Computed values

Crystal, Space group, Theory, Logarithmic mean energy of the phonons that couple [meV], London penetration depth without defects [nm], Coherence length without defects [nm], Spread of the superconducting gap over the Fermi surface [%], Product of λ and the phonons' mean square energy [meV²]
Al4VTiB12, No. 183, DFT (PBEsol), 46.9, 55, 178, 114, 1760